Computed values

Calculations on Sc6SnTe5 (C2/m) with r2SCAN+rVV10 yield a wavelength (dip in reflectance) of 400 nm and a reflectance (dip in reflectance) of 26 %.
Calculations on ZrAuZn3 (P2_1/m) with r²SCAN yield a wavelength (dip in reflectance) of 540 nm and a reflectance (dip in reflectance) of 47 %.
Calculations on BaIrIn2 (Cmcm) with r²SCAN yield a wavelength (dip in reflectance) of 470 nm and a reflectance (dip in reflectance) of 44 %.
Calculations on BaPd2Bi2 (P4/nmm) with r2SCAN+rVV10 yield a wavelength (dip in reflectance) of 510 nm and a reflectance (dip in reflectance) of 27 %.
Calculations on Ca2Ga3Si (Pmm2) with r²SCAN yield a wavelength (dip in reflectance) of 410 nm and a reflectance (dip in reflectance) of 40 %.
With r²SCAN, we obtain for SrRh2Zn (R-3m) a wavelength (dip in reflectance) of 440 nm and a reflectance (dip in reflectance) of 41 %.
With r²SCAN, we obtain for Sc3NiRh (P2_1/m) a wavelength (dip in reflectance) of 410 nm and a reflectance (dip in reflectance) of 44 %.
Calculations on La3NiRh (C2/m) with r²SCAN yield a wavelength (dip in reflectance) of 450 nm and a reflectance (dip in reflectance) of 48 %.
Calculations on Sr2Y2Sn2S (I4/mmm) with r²SCAN yield a wavelength (dip in reflectance) of 390 nm and a reflectance (dip in reflectance) of 35 %.
Calculations on YFe2Ga2B (P4/mmm) with r²SCAN yield a wavelength (dip in reflectance) of 420 nm and a reflectance (dip in reflectance) of 39 %.
Calculations on La2Au2Ga (P4/mbm) with r²SCAN yield a wavelength (dip in reflectance) of 430 nm and a reflectance (dip in reflectance) of 42 %.
Calculations on Y3RhIr2InSn2 (Amm2) with r²SCAN yield a wavelength (dip in reflectance) of 650 nm and a reflectance (dip in reflectance) of 41 %.
Calculations on Mg6RhBi2 (P-62m) with r²SCAN yield a wavelength (dip in reflectance) of 460 nm and a reflectance (dip in reflectance) of 44 %.
With r²SCAN, we obtain for CaIr2Si2 (I4/mmm) a wavelength (dip in reflectance) of 420 nm and a reflectance (dip in reflectance) of 30 %.
Calculations on PtTi3N2 (P6_3/mmc) with r²SCAN yield a wavelength (dip in reflectance) of 510 nm and a reflectance (dip in reflectance) of 53 %.
Calculations on Sc4SnCBi (Cmcm) with r²SCAN yield a wavelength (dip in reflectance) of 480 nm and a reflectance (dip in reflectance) of 40 %.
Calculations on Sc4Te4Se (C2/m) with r2SCAN+rVV10 yield a wavelength (dip in reflectance) of 440 nm and a reflectance (dip in reflectance) of 30 %.
Calculations on Pd2RhS4 (Imma) with r²SCAN yield a wavelength (dip in reflectance) of 420 nm and a reflectance (dip in reflectance) of 42 %.
With r²SCAN, we obtain for FeAgZn4 (P4/mmm) a wavelength (dip in reflectance) of 500 nm and a reflectance (dip in reflectance) of 57 %.
With r²SCAN, we obtain for NbCd3 (Pm-3m) a wavelength (dip in reflectance) of 700 nm and a reflectance (dip in reflectance) of 39 %.
Calculations on TiV3 (Fm-3m) with r²SCAN yield a wavelength (dip in reflectance) of 490 nm and a reflectance (dip in reflectance) of 47 %.
Calculations on Zr5Ru6Zn (Immm) with r²SCAN yield a wavelength (dip in reflectance) of 520 nm and a reflectance (dip in reflectance) of 48 %.
With r²SCAN, we obtain for Y2Al2GeSi (Amm2) a wavelength (dip in reflectance) of 550 nm and a reflectance (dip in reflectance) of 51 %.
With r²SCAN, we obtain for Pd6SiAs2 (P-62m) a wavelength (dip in reflectance) of 690 nm and a reflectance (dip in reflectance) of 53 %.